Calculated properties

Crystal & Space group & Method & Direct absorption coefficient at 589 nm [per μm] & Ideal solar conversion efficiency of a 0.5 micron thick PV cell without phonon-assisted absorption [%] \\
\hline
Rb2MnBr6 & Fm-3m & r2SCAN+U+rVV10 shifted to the HSE06 gap & 49 & 23.1 \\
GaVF3 & Pm-3m & r2SCAN+U shifted to the HSE06 gap & 0.54 & 14.4 \\
full-Heusler Na2TlSb & - & r2SCAN+rVV10 shifted to the HSE06 gap & 120 & 22.8 \\
ordered K0.25Li0.75US3 & Im-3 & r2SCAN shifted to the HSE06 gap & 0.00 & 11.8 \\
half-Heusler HfNiPb & - & r2SCAN shifted to the HSE06 gap with spin–orbit coupling & 45 & 1.8 \\
TiMnIrSi & F-43m & r2SCAN shifted to the HSE06 gap & 0.027 & 8.4 \\
Pa(BH4)3 & Fm-3c & r2SCAN shifted to the HSE06 gap & 9.4 & 31.4 \\
antiperovskite Ca3BiN & Pm-3m & r2SCAN shifted to the HSE06 gap with spin–orbit coupling & 12 & 22.9 \\
VIrCuGa & F-43m & r2SCAN shifted to the HSE06 gap & 80 & 21.4 \\
TaCu3Po4 & P-43m & r2SCAN+rVV10 shifted to the HSE06 gap & 8.0 & 14.1 \\
Cs2CaPuBr6 & Fm-3m & r2SCAN+rVV10 shifted to the HSE06 gap & 5.3 & 28.7 \\